- Li2SO4·H2O in #4: r²SCAN rms displacement at 298 K (Li, a) 0.132 Å, rms displacement at 298 K (Li, b) 0.130 Å, rms displacement at 298 K (Li, c) 0.126 Å, rms displacement at 298 K (H, a) 0.193 Å, rms displacement at 298 K (H, b) 0.251 Å, rms displacement at 298 K (H, c) 0.223 Å